Simulation summary

1. lithium niobium selenide (LiNbSe$_{3}$) (Cc): r2SCAN shifted to the HSE06 gap direct optical absorption onset E$_{onset}$ at 10 μm⁻¹ 1.73 eV, ideal solar cell efficiency for a 0.5 μm thick absorber with direct absorption only 29.6 %
2. Ni2W(CN)8 (I4/mcm): r2SCAN V$_{zz}$(C) -5.04 ×10²¹ V/m², η of the EFG at C 0.12, V$_{zz}$(N) -3.27 ×10²¹ V/m², η of the EFG at N 0.48, absolute value of the nuclear quadrupole coupling constant of nitrogen 1.62 MHz, N NQR frequency ν$_{NQR}$ (highest line) 1.41 MHz
3. CsCaCO$_{3}$F (P$\bar{6}$2m): r2SCAN K$_{0}$ 54 GPa
4. YRuSn$_{3}$ intermetallic (I4mm): r2SCAN R(450 nm) 52 %, R(550 nm) 54 %, R(633 nm) 55 %, R(650 nm) 56 %
5. BaSrNb2O6 (Fm-3m), at 2.5 GPa: r2SCAN+rVV10 electronic density of states near the Fermi level (within about 0.2 eV) 0.237 states/eV per atom
6. HfTiVSe6 (Cm): BEEF-vdW atomic volume 24.7 Å3/atom
7. Ga2Al2B3P7 (I-4m2): PBEsol K$_{0}$ 111 GPa
8. Zr$_{4}$Ti$_{3}$Co$_{2}$ intermetallic (C2/m): r2SCAN width of the energy range where the principal components of Re ε differ in sign 0.00 eV, average interband dielectric loss factor ε″ over the 800–2500 nm band 48
9. NiPtCu intermetallic (Imm2): r2SCAN enthalpy of formation -0.08 eV/atom
10. NbWMo intermetallic (P3m1): r2SCAN average QTAIM atomic volume of Nb 14.4 Å3, average QTAIM atomic volume of W 18.3 Å3, average QTAIM atomic volume of Mo 16.4 Å3
11. ferroelectric orthorhombic zirconia, Zr-site In: r2SCAN with HSE06 band edges (remark: further charges may be stable) unpaired electron count at charge +1 0.00, unpaired electron count at charge 0 1, unpaired electron count at charge -1 0.00
12. TaNi$_{4}$Pd intermetallic (F$\bar{4}$3m): r2SCAN width of the magnon spectrum 283 meV
13. Pb4Zn2S3Se3 (P3m1): PBEsol enthalpy of formation -0.42 eV/atom
14. V$_{2}$NbSiC$_{4}$ (P3m1): r2SCAN lowest ω$_{opt}$(Γ) (< 0 if imaginary) 90.89 cm-1
15. tetragonal TeO$_{2}$ (100) covered by A15 Nb$_{3}$Au (100): r2SCAN+rVV10 with HSE06 band edges (remark: this method failed a lab check: a barrier's change between two metals on one substrate) Schottky barrier height for electrons 1.09 eV, Schottky barrier height for holes 3.04 eV
16. Lu3As2S (P-3m1): HSE06 enthalpy of formation -1.82 eV/atom
17. zincblende zinc telluride, defect pair of an interstitial H atom and an interstitial H atom: HSE06 total spin moment for q = 0 0 Bohr magnetons
18. Ba2Pt4CuGe3 (P-4m2): r2SCAN germanium 4s occupation number per atom 1.6, occupied Ge 4s band center relative to the Fermi level -8.80 eV, germanium 4p occupation number per atom 3.0, occupied Ge 4p band center relative to the Fermi level -3.56 eV
19. CH$_{2}$N$_{4}$ (P1), at 6 GPa: r2SCAN+D3(BJ) computed minimum direct band gap 5.337 eV
20. AlSiP (P3m1), -3% uniaxial strain along [0001]: HSE06 computed minimum direct band gap 2.327 eV
21. cesium cadmium indium telluride (CsCdInTe$_{3}$) (C2/c): LAK enthalpy of formation -0.84 eV/atom
22. ZnMg$_{5}$Te$_{3}$Se$_{3}$ (R3): PBEsol C$_{33}$ 63.53 GPa, C$_{44}$ 12.28 GPa, highest Gamma-point phonon wavenumber of the calculated cell 290.6 cm-1, Poisson's ratio from the Hill-averaged bulk and shear moduli 0.354, speed of sound (longitudinal, polycrystalline) 3.975 km/s, transverse acoustic velocity v$_{T}$ in polycrystalline form 1.891 km/s
23. orthorhombic calcium titanate, O monovacancy, site 4c at 0.48 0.25 0.58: DD-RSH-CAM (remark: further charges may be stable; By its imaginary polar vibration the perfect crystal would distort at 0 K, and these numbers are for the undistorted form) ε(+/2+) − E$_{v}$ 4.94 eV, E$_{c}$ − ε(+/2+) 0.00 eV, ε(0/+) − E$_{v}$ 4.94 eV, E$_{c}$ − ε(0/+) 0.00 eV
24. SiCl$_{3}$ (R$\bar{3}$): HSE06+D3 lowest ω$_{opt}$(Γ) (< 0 if imaginary) 26.11 cm-1
25. YAsTe (P4/nmm): rev-vdW-DF2 atomic volume 24.8 Å3/atom
26. NiSr$_{2}$SbO$_{6}$ (I4/m): r2SCAN+U single-crystal elastic constant C16 12.1 GPa
27. NbZrBaKO$_{6}$ (F$\bar{4}$3m): r2SCAN enthalpy of formation -3.20 eV/atom
28. wurtzite zinc oxide, Al diffusing interstitially, 3+ charge state: HSE06 (remark: In r2SCAN a form with the displaced host atom further from the guest, or the host further rearranged, lies up to 0.3 eV below the lowest compact form; this method missed its lab check) migration energy within the (0 0 1) plane 1.65 eV
29. AgPd(SO4)2 (P-1): r2SCAN modulus of rigidity 22.9 GPa, E 59.2 GPa, Poisson coefficient 0.29, ρ 4.71 g/cm3, bulk modulus of elasticity 40.5 GPa, universal anisotropy index A^U 1.4
30. Ag$_{3}$AsSe$_{4}$ (P$\bar{4}$3m): PBEsol lowest ω$_{opt}$(Γ) (< 0 if imaginary) 19.17 cm-1
31. Ni$_{3}$Sn$_{4}$ intermetallic (C2/m), dilute Sb impurity: r2SCAN (remark: it replaces Sn) solution energy E$_{sol}$ at solute saturation 0.17 eV, ΔV on adding the solute 0.7 Å³ per solute atom
32. Hg$_{2}$Mg$_{3}$SeTe$_{4}$ (R3m), -2% biaxial strain in the (0001) plane: r2SCAN computed minimum direct band gap 0.788 eV